Crystal & Symmetry & Case & Functional & Remark & Result \\
\hline
SrAl3CmO7 & Cmm2 & - & r²SCAN & - & shortest Al–O bond length 1.73 Å; closest curium–oxygen separation 2.33 Å; shortest Sr–O bond length 2.55 Å \\
AgMo3O4(PO4)3 & P-1 & - & r2SCAN+U & - & computed direct band gap 1.82 eV \\
magnesium vanadium oxide (MgVO3) & Cmcm & - & r2SCAN+U & - & bandgap pressure coefficient αP 4.2 meV/GPa; computed band gap volume deformation potential -0.50 eV; computed hydrostatic deformation potential of the lowest direct gap (dE/d ln V) -0.41 eV; slope of ln(magnetic moment) vs. ln(volume) 0.27; bulk modulus 120 GPa \\
Ba2CdReO6 & Fm-3m & K substituting for Ba, 1 in 8 & PBEsol & doubtful: the smearing may have much effect on the result & spin polarization near EF 34.66 %; total magnetic moment per cell 2.714 Bohr magnetons; maximum local spin moment 0.330 Bohr magnetons \\
La3NiGaS7 & P63 & at 300 K & r²SCAN & - & a-axis lattice thermal conductivity of a single 100 nm grain 1.0 W m-1 K-1; single-grain lattice thermal conductivity κl (b axis, 100 nm grain) 1.0 W m-1 K-1; lattice thermal conductivity along the c axis within a single 100 nm grain 1.7 W m-1 K-1 \\
K3Al2GaSb3H3 & Cm & - & HSE06 & doubtful: it includes the strain energy of another functional's geometry & enthalpy of mixing ΔH_mix from the R3m end members KAlSbH and KGaSbH 0.922 meV/atom \\
Ti-Mn-Fe-Pt compound TiMnFePt & Pmmm & - & PBEsol & - & wavenumber of the lowest-lying optical phonon at the Brillouin zone centre (negative if imaginary) 146.8 cm-1 \\
sodium bismuth telluride (Na5BiTe4) & Immm & - & r2SCAN+SOC & - & spin splitting ΔEVB 0.00 meV; valence-band spin-splitting coefficient α 0.00 eV Å; CB spin splitting 0.00 meV; spin-splitting parameter α of the conduction band 0.00 eV Å \\
Zn-Ga-Al compound Zn2GaAl2 & C2/m & - & r²SCAN & elastically unstable & volumetric mass density 5.18 g/cc \\
barium zinc germanide (BaZnGe) & P-6m2 & - & r²SCAN & - & Ba 5d partial density of states at the Fermi level per eV per Ba atom 0.37; Zn 3d partial density of states at the Fermi level per eV per Zn atom 0.002; Ge 4s partial density of states at the Fermi level per eV per Ge atom 0.007; Ge 4p partial density of states at the Fermi level per eV per Ge atom 0.15 \\
ZrNbCo4 & F-43m & neutral Nb vacancy, 24-atom cell, from the pure elements & r²SCAN & - & ΔEf 1.06 eV \\
barium platinum antimonide (BaPt2Sb2) & P21/m & - & r²SCAN & - & free-carrier plasma frequency 4.03 eV; rms Fermi velocity ⟨v_F²⟩^(1/2) 5.44 ×10⁵ m/s; ρ0 × λ 17.8 ×10⁻¹⁶ Ω m²; minimum unscreened plasma frequency 2.44 eV; maximum Drude plasma frequency 4.73 eV; product of resistivity and electron mean free path along the most favourable axis 13.2 ×10⁻¹⁶ Ω m² \\